DFT results

Within r2SCAN + spin-orbit coupling, holes in tetragonal KN₃ is found to have a S (900 K, doping 1e+18 cm⁻³) of 781 μV/K, a S (900 K, doping 1e+19 cm⁻³) of 583 μV/K, a S (900 K, doping 1e+20 cm⁻³) of 386 μV/K and a S (900 K, doping 1e+21 cm⁻³) of 197 μV/K.
Within HSE06 + spin-orbit coupling, holes in LaCO (C2/m) is found to have a S (900 K, doping 1e+18 cm⁻³) of 793 μV/K, a S (900 K, doping 1e+19 cm⁻³) of 594 μV/K, a S (900 K, doping 1e+20 cm⁻³) of 397 μV/K and a S (900 K, doping 1e+21 cm⁻³) of 208 μV/K.
Within r2SCAN + spin-orbit coupling, holes in AgGa(SeO₄)₂ (C2/m, #12) (remark: The holes are so heavy that they may hop rather than move in bands, which the calculation assumes) is found to have a S (900 K, doping 1e+18 cm⁻³) of 832 μV/K, a S (900 K, doping 1e+19 cm⁻³) of 636 μV/K, a S (900 K, doping 1e+20 cm⁻³) of 437 μV/K and a S (900 K, doping 1e+21 cm⁻³) of 237 μV/K.
Within HSE06 + spin-orbit coupling, electrons in Mg₂ScNbN₄ (P2/m, #10) is found to have a S (900 K, doping 1e+18 cm⁻³) of -540 μV/K, a S (900 K, doping 1e+19 cm⁻³) of -351 μV/K and a S (900 K, doping 1e+20 cm⁻³) of -174 μV/K.
Holes in Hf₇TiO₁₆ (P1, #1) was studied in r2SCAN + spin-orbit coupling, where its S (900 K, doping 1e+18 cm⁻³) equals 806 μV/K, its S (900 K, doping 1e+19 cm⁻³) equals 607 μV/K, its S (900 K, doping 1e+20 cm⁻³) equals 410 μV/K and its S (900 K, doping 1e+21 cm⁻³) equals 218 μV/K.
Within HSE06 + spin-orbit coupling, holes in MoP₄ (C2/c, #15) is found to have a S (900 K, doping 1e+18 cm⁻³) of -27 μV/K, a S (900 K, doping 1e+19 cm⁻³) of -11 μV/K, a S (900 K, doping 1e+20 cm⁻³) of 99 μV/K and a S (900 K, doping 1e+21 cm⁻³) of 68 μV/K.
Electrons in SrTiTeO₆ (P312, #149) was studied in HSE06 + spin-orbit coupling, where its S (900 K, doping 1e+18 cm⁻³) equals -648 μV/K, its S (900 K, doping 1e+19 cm⁻³) equals -450 μV/K, its S (900 K, doping 1e+20 cm⁻³) equals -257 μV/K and its S (900 K, doping 1e+21 cm⁻³) equals -92 μV/K.
Electrons in chalcopyrite CuAlSe₂ (I4̄2d, #122) was studied in r2SCAN + spin-orbit coupling, where its S (900 K, doping 1e+18 cm⁻³) equals -406 μV/K, its S (900 K, doping 1e+19 cm⁻³) equals -218 μV/K and its S (900 K, doping 1e+20 cm⁻³) equals -92 μV/K.